Simulation summary

- β-NaFeO2-type ZnGeN2: PBEsol, with HSE06's band energies acoustic-phonon resistivity share ρac/ρ for electrons (nearest 5%) 10 %, electron momentum scattering time 130 fs, best-axis electron mobility from a full-matrix-element calculation 1000 cm2/V·s, magnitude of the thermoelectric power α for electron doping of 10¹⁸ cm⁻³ within that model 250 μV K⁻¹, electron density-of-states effective mass (HSE06) 0.22 m_e, μ(m*_DOS/m0)^(3/2) for electrons 100 cm2/V·s